Rh12IrPt3 (P4/mmm) by r2SCAN meta-GGA -> total DOS at the Fermi energy calculated with SOC 1.34 per eV per atom, cohesive energy including spin-orbit coupling 5.34 eV per atom
Ta2CoRh5 (Pbam) by r2SCAN meta-GGA -> total DOS at the Fermi energy calculated with SOC 0.49 per eV per atom, cohesive energy including spin-orbit coupling 6.30 eV per atom